Computed values

Cr5Si3 in I4/mcm, Ir at infinite dilution
functional: r²SCAN
remark: it replaces Cr; with a chemical potential of -0.1 eV for the replaced atom
heat of solution from its element: -0.65 eV

DyPtSi in Pnma
functional: r²SCAN
interband ε2 (3 eV): 11
interband ε2 (5 eV): 9.2

ScCoSn in Pnma
functional: r²SCAN
theoretical band gap with spin-orbit coupling: 0.00 eV

Cs3Sr4F12 in Im-3
functional: HSE06
theoretical band gap: 0.00 eV

Ca2Zn3Ga in Cm
functional: r²SCAN
mean energy of a set of vacancies: 1.29 eV

CoPdP in P4/nmm, Rh at the Co position, on 1 of 8 sublattice sites
functional: PBEsol
substitution energy: 0.22 eV

Sr6Pt2N in P21/c
functional: r²SCAN
plasma frequency: 1.79 eV
rms Fermi velocity: 2.86 ×10⁵ m/s
resistivity times mean free path: 45.5 ×10⁻¹⁶ Ω m²
lowest plasma frequency: 1.65 eV
highest plasma frequency: 1.94 eV
resistivity times mean free path along best axis: 39.5 ×10⁻¹⁶ Ω m²

MgSc2Ag in Fm-3m, on the lattice of MgY2Ag
functional: PBEsol+SOC
theoretical band gap: 0.00 eV